Computed values

Calculations on KHgAu(CN)3 (C2/m) with GGA-PBEsol yield a unit-cell volume of 714.2 Å³ and a number of atoms in the cell of 36.
With PET-OMAD-S+D3(BJ) (machine-learned potential), we obtain for BiKSr (P4/nmm, No. 129) a unit-cell volume of 248.3 Å³ and a number of formula units Z of 2.
Calculations on BiBrMgSe2 (C2/m, No. 12) with GGA-PBEsol yield a unit-cell volume (Z = 4) of 516.1 Å³.
With r2SCANh, we obtain for ZnSiO3 (R3c) a volume of the unit cell (hexagonal axes, 30 atoms) of 249.6 Å³ and a volume per atom of 8.321 Å³.
Calculations on hexagonal K3Sb with MS1 yield a cell volume V of 353.8 Å³ and a number of atoms in the cell of 8.
Calculations on B2 AlIr with revTPSS yield a volume of the conventional unit cell of 26.72 Å³ and a number of atoms in the cell of 2.
With r2SCAN+rVV10, we obtain for wurtzite CdSe (P63mc) a cell volume (Z = 2) of 113.7 Å³.
With HSE06, we obtain for Al5As4GaSb2 (P3m1, No. 156) a unit cell volume (Z = 1) of 299.3 Å³ and a volume per atom of 24.95 Å³.
Calculations on cubic InN with LDA yield a unit cell volume of 121.0 Å³, a number of formula units Z of 4 and a volume per atom of 15.12 Å³.
Calculations on Cu2EuGa2 (P4/nmm, No. 129) with HSE06 yield a unit cell volume of 188.8 Å³ and a number of atoms in the cell of 10.
Calculations on AsCoCuO5 (P-1, No. 2) with r2SCAN+U+rVV10 yield a unit-cell volume (Z = 2) of 189.4 Å³.
With GGA-PBEsol, we obtain for KLuSe2 (P-3m1, No. 164) a conventional cell volume of 109.6 Å³ and a number of atoms in the cell of 4.
With GGA-PBEsol, we obtain for AsGePSn (R3m, No. 160) a cell volume V (hexagonal axes) of 290.3 Å³, a number of atoms in the cell of 12 and a volume per atom of 24.19 Å³.
With PBE+U, we obtain for melilite CoO7Si2Sr2 a volume of the conventional unit cell (24 atoms) of 343.4 Å³.
Calculations on Co2FePt5 (Amm2, No. 38) with EAM (force field) yield a unit-cell volume (Z = 2) of 214.5 Å³ and a volume per atom of 13.40 Å³.
Calculations on CuF6Li3 (R3, No. 146) with GGA-PBEsol yield a unit-cell volume (hexagonal axes) of 288.7 Å³, a number of atoms in the cell of 30 and a volume per atom of 9.622 Å³.
Calculations on Cl8Cr3Na2 (C2/m, No. 12) with r2SCAN+U+rVV10 yield a unit-cell volume (26 atoms) of 608.4 Å³.
Calculations on CuNi3 (Pmmm, No. 47) with GGA-PBEsol yield a volume of the conventional unit cell (Z = 1) of 42.10 Å³ and a volume per atom of 10.53 Å³.
With HSE06, we obtain for AlF6RbSr (F-43m, No. 216) a unit cell volume of 605.2 Å³, a number of formula units Z of 4 and a volume per atom of 16.81 Å³.
With r²SCAN, we obtain for Cd2Hg4Mg2SeTe7 (I4mm, No. 107) a volume of the unit cell of 882.2 Å³ and a number of formula units Z of 2.
Calculations on La2PPd4Si3 (P4mm, No. 99) with r²SCAN yield a unit cell volume of 181.2 Å³ and a number of formula units Z of 1.
With optB88-vdW, we obtain for Cs4H4TeSSe2 (Cm) (remark: doubtful: it relaxed to a cell whose proportions differ from the given one's by over 8%) a volume of the conventional unit cell of 809.3 Å³, a number of formula units Z of 2 and a volume per atom of 33.72 Å³.
With GGA-PBE, we obtain for LaPb3 (Pm-3m) a unit-cell volume (4 atoms) of 123.3 Å³ and a volume per atom of 30.82 Å³.
With GGA-PBE, we obtain for C5Si4Sn (I-4m2, No. 119) a conventional cell volume of 230.6 Å³ and a number of formula units Z of 2.
Calculations on CuCrTe4 (P2/m) with r2SCAN+rVV10 yield a unit cell volume of 156.9 Å³, a number of atoms in the cell of 6 and a volume per atom of 26.15 Å³.
With SevenNet-0 (machine-learned potential), we obtain for Ge2Ni3PtSi2 (Amm2, No. 38) a conventional cell volume (16 atoms) of 212.6 Å³.
Calculations on Cl4FK2V (P4/mmm, No. 123) with SevenNet-0 (machine-learned potential) yield a unit cell volume (Z = 1) of 221.1 Å³.
Calculations on Al3Ga2InN6 (P1, No. 1) with r²SCAN yield a volume of the conventional unit cell of 138.3 Å³ and a number of formula units Z of 1.
Calculations on hcp Ni (P63/mmc, No. 194) with PET-OMat-S (machine-learned potential) yield a volume of the conventional unit cell (2 atoms) of 21.63 Å³.
With HSE06, we obtain for Na3SeS2 (P-62m) a unit cell volume (12 atoms) of 287.4 Å³.
Calculations on CdZn4Se4Te (Imm2) with r²SCAN yield a unit cell volume of 499.5 Å³ and a number of formula units Z of 2.
With r²SCAN, we obtain for Lu2Ni2Ga (Immm) a volume of the unit cell (10 atoms) of 172.3 Å³ and a volume per atom of 17.23 Å³.